First-principles data

Ca2MgCu4Si3 (space group #115); r2SCAN meta-GGA; energy of formation: -0.34 eV/atom
InGa3Te2Se2 (space group #8), -3% uniaxial strain along [010]; TASK; calculated smallest direct gap: 1.348 eV
Zr4TiGa (space group P4/mmm); HSE06 hybrid DFT; density of states within about 0.2 eV of the Fermi level: 0.836 states/eV per atom
SrCaSn2As2 (space group P4mm); r²SCAN+rVV10; states at Fermi level with spin-orbit coupling: 0.26 per eV per atom
α-RbN3 (space group I4/mcm); r2SCAN meta-GGA; hole mass (in the ab plane): 1.7 m_e; hole mass (along c): 19 m_e
Bi2GaSbTe6 (space group #8); HSE06 hybrid DFT (remark: doubtful: it includes the strain energy of another functional's geometry); energy relative to the Pm order with 30% unlike pairs: -11.12 meV/atom
ScPt3B (space group #35); r2SCAN meta-GGA; logarithmic mean energy of the phonons that couple in r2SCAN: 11.6 meV; London penetration depth without defects in r2SCAN: 65 nm; coherence length without defects in r2SCAN: 1159 nm; product of λ and the phonons' mean square energy in r2SCAN: 267 meV²
Y2Pt3PdAl2 (space group P3m1); MACE-MPA-0 (machine-learned potential) (remark: without LO-TO splitting); top optical phonon: 291 cm-1
Ag4Au3Zn (space group #71); r2SCAN meta-GGA; field gradient Vzz (Zn): 1.96 ×10²¹ V/m²; field gradient's asymmetry (Zn): 0.19; quadrupole coupling size (Zn): 5.79 MHz; highest NQR line (Zn): 1.72 MHz
Sc2InAl2N5 (space group #166), -2.4% biaxial strain in the (0001) plane; r2SCAN meta-GGA; strain normal to the (0001) plane: 0.891 %
Mg2MnVO6 (space group #1); r²SCAN+U and HSE06 (remark: signs depend on the cell's orientation); piezoelectric stress coefficient (e31): -0.50 C/m²; piezoelectric stress coefficient (e32): -1.01 C/m²; piezoelectric stress coefficient (e33): -2.18 C/m²; piezoelectric stress coefficient (e34): -0.36 C/m²; piezoelectric stress coefficient (e35): 0.17 C/m²; piezoelectric stress coefficient (e36): 0.24 C/m²
Ag6ZnF8 (space group #148); r2SCAN meta-GGA; electron Frohlich coupling: 2.69; electron polaron binding: 89 meV; electron polaron mass: 0.84 m_e; mean longitudinal polar phonon: 32 meV
(010) BaScAuSe3 surface (space group #11), 10.2 Å film; DFT (PBEsol); calculated band gap: 0.96 eV
LiV2Mo4N8 (space group #55), double counting: following, bands: r2scan, kelvin: 600; r²SCAN+DMFT at 600 K; magnetic ions' share of the states at the poorer edge of the gap by DMFT, taken as 0 if there is no gap or a wide band sets it: 0.00 %
Y5Rh5Ga (space group #63); r2SCAN meta-GGA; electrons per atom (filled shells, Ga 4p): 2.1; band centre from the Fermi level (filled shells, Ga 4p): -3.21 eV
Rh2Cu (space group P-3m1); r²SCAN+D4; density: 11.47 g/cm³; energy above competing phases: 53 meV/atom; states at Fermi level: 0.98 per eV per atom